Calculated properties

Crystal & Symmetry & Theory & Result \\
\hline
MgAuF7 & Imma & r²SCAN & unit cell volume 528.5 Å³; number of formula units Z 4; volume per atom 14.68 Å³ \\
Ge1 O5 Sb2 & Cmc2$_1$, no. 36 & r²SCAN & unit cell volume 459.5 Å³; number of formula units Z 4 \\
Co2 Nb1 Ru1 & P4/mmm, no. 123 & r2SCAN+rVV10 & unit cell volume (4 atoms) 50.89 Å³ \\
Ba2 Cu1 O4 Pd1 & P$\bar{1}$, no. 2 & r²SCAN & unit cell volume 541.1 Å³; number of atoms in the cell 32 \\
Sn5 Sr1 Te6 & C2/m, no. 12 & PET-OMat-S (machine-learned potential) & unit cell volume (24 atoms) 817.1 Å³; volume per atom 34.04 Å³ \\
Ag1 Cu5 & F$\bar{4}$3m, no. 216 & r2SCAN+SOC & unit cell volume (24 atoms) 308.3 Å³ \\
Hf1 O8 Ru1 Ti2 & Pm, no. 6 & MACE-MPA-0 (machine-learned potential) & unit cell volume 136.0 Å³; number of atoms in the cell 12 \\
C1 Mo1 Ta1 & C2/m, no. 12 & r²SCAN & unit cell volume 157.8 Å³; number of atoms in the cell 12 \\